Calculated properties

When rhombohedral AgY₂C (R3̄m) is calculated with AM05, the cell volume per atom is 20.4 Å³ per atom.
We ran DFT (r2SCAN) on tetragonal Ir₃MnLa₂Sb₄ (P4̄m2) and found that its Mn local moment is 3.94 Bohr magnetons.
When the orthorhombic Cu₃Ca₂O₅ (100) surface (Cmmm) (thickness t = 7.7 Å) is calculated with WC, the surface energy σ is 1.22 J m⁻².
When the orthorhombic Y₃Ge₈ (110) surface (Immm) is calculated with DFT (r2SCAN), the work function Φ is 3.88 eV.
When an excess electron self-trapped as a small polaron in triclinic TiHf₃O₈ (P1̄) is calculated with DFT (r2SCAN), the polaron stabilization energy is 0.73 eV, the energy level below the conduction band minimum is 1.51 eV, the lattice distortion energy is 0.78 eV and the hopping barrier is 0.26 eV.
When triclinic C₈H₉NSe (P1̄) is calculated with r2SCAN+D3(BJ), the theoretical lowest direct bandgap is 2.297 eV.
When tetragonal Mg₂GeSe₄ (I4̄2m) (absolute temperature 600 K) is calculated with r2SCAN+rVV10, the a-axis lattice thermal conductivity of a single 100 nm grain is 1.3 W/(m K), the b-axis lattice thermal conductivity of a single 100 nm grain is 1.3 W/(m K) and the lattice thermal conductivity along the c axis within a single 100 nm grain is 1.8 W/(m K).
When rhombohedral Hf₂Mg₃ (R3̄m) is calculated with hybrid DFT (HSE06), the theoretical VBM–CBM gap is 0.00 eV.
We ran r2SCAN+rVV10 on Cu₃NbS₄ (100) [P4̄3m]/Ge (100) [Fd3̄m], coincidence cell 2 and found that its shortest distance across the interface is 2.41 Å.
We ran r2SCAN+rVV10 on Fm-3m SrS(100) on Pm-3m SrZrO3(100) and found that its interfacial work of separation is 1.67 J m⁻², its shortest distance across the interface is 2.62 Å and its dipole-induced potential shift at the interface is 0.857 eV.
We ran DFT (r2SCAN) on Ni at an interstitial site in hexagonal Co₇W (P6̄m2) (remark: with one Co atom pushed out of its site, with the framework broken) and found that its E_b of one added Ni atom is -2.62 eV.
We ran DFT (r2SCAN) on tetragonal PtEuAs (I4₁md) and found that its formation energy per atom is -1.24 eV per atom.
When the tetragonal Al₄FeY₂Ge₂ (103) surface (I4/mmm) (terminated by Y over Al) is calculated with DFT (r2SCAN), the surface energy σ is 1.65 J m⁻².
We ran DFT (r2SCAN) on orthorhombic Al₂Mo₃Si₄ (C222) and found that its theoretical VBM–CBM gap is 0.00 eV.
When a pair made of an O-on-C substitution and an Al-on-Si substitution in 3C-SiC is calculated with hybrid DFT (HSE06) (remark: shallow levels aren't counted), the only stable charge state is 1 e.
When hexagonal YSeF (P6̄m2) is calculated with DFT (r2SCAN), the theoretical VBM–CBM gap is 1.88 eV.